First-principles data

We ran r2SCAN on Sc4P3S (space group Pm-3m) and found that its absorption of a small sphere in water (400 to 700 nm) is 13 μm²/μm³ and its absorption of a small sphere in water (700 to 1350 nm) is 10 μm²/μm³.

When TaMn₃Pt₁₂ (space group P4/mmm) is calculated with r2SCAN + SOC, the orbital moments (spins along c, Ta) is 0.000 μB.

When TiSiC₂ (space group R3m) (+1% (0001) biaxial strain) is calculated with r2SCAN, the static dielectric constant is 18.4.

When Co₆PtAl (space group R-3m) is calculated with r2SCAN, the largest atomic moment is 2.11 μB, the magnetisation is 1.42 T, the size of the spin polarisation at Fermi level is 62 % and the lead of parallel spins over the best other order is 116 meV per magnetic atom.

We ran PET-MAD-S 1.6 (machine-learned potential) on HfSiGe₂O₈ (space group Pmmm) and found that its lowest optical phonon at the zone centre (negative if imaginary) is 96.00 cm⁻¹.

We ran r2SCAN + SOC on holes in Cu2ZnSiS4 (space group Pmn21) and found that its highest power factor over relaxation time (with a coefficient of at least 100 microvolt per K, 300 K) is 6.4 ×10¹⁰ W/(m K² s).

When MgAu₁₀ (space group C2/m) is calculated with r2SCAN, the field gradient Vzz (Mg) is 0.06 ×10²¹ V/m², the quadrupole coupling size (Mg) is 0.265 MHz and the highest NQR line (Mg) is 0.079 MHz.

When wurtzite BP (under biaxial strain of +2.25% in the (11-20) plane, other dimensions fixed) is calculated with PBEsol, the lowest optical phonon at the zone centre (negative if imaginary) is 213.6 cm⁻¹.